Task: estimate the r2SCAN+rVV10 result for the cubic InAs(100)/tetragonal Cu2ZnSiTe4(001) interface.
Answer: interfacial work of separation 1.16 J/m², d_min (film–substrate) 2.35 Å and interface dipole 0.49 eV

Task: estimate the r2SCAN+rVV10 result for the zinc-blende AlSb(110)/tetragonal CdZnTe2(100) [zincblende (110)] interface, fit 3.
Answer: interfacial work of separation 0.55 J/m², closest approach of atoms across the junction 2.43 Å and interface dipole 0.02 eV